First-principles data

CaBeSi₂As₄ (I4̄) by DFT-r2SCAN => net moment per formula unit 0.00 μB